Calculated properties

With DFT-HSE06, we obtain for rhombohedral Sr3Tm2S6 (No. 167) a unit cell volume (hexagonal axes, Z = 6) of 1635 Å³.
Calculations on rhombohedral Pb3MgS2Se2 (No. 166) with DFT-r2SCAN yield a cell volume V (hexagonal axes) of 616.8 Å³, a number of formula units Z of 3 and a volume per atom of 25.70 Å³.
Calculations on RbSr2IrO5 (Immm) with DFT-r2SCAN yield a unit cell volume of 277.2 Å³, a number of formula units Z of 2 and a volume per atom of 15.40 Å³.
Calculations on alpha-iron disilicide with RPBE yield a volume of the conventional unit cell of 38.20 Å³ and a number of formula units Z of 1.